Calculations on bismuth on the arsenic site in ordered Ca3BiAs0.5P0.5 in P21/c with DD-RSH-CAM (remark: further charges may be stable) yield an E(2+/0) - E_VBM of 0.12 eV and an E_CBM - E(2+/0) of 1.37 eV.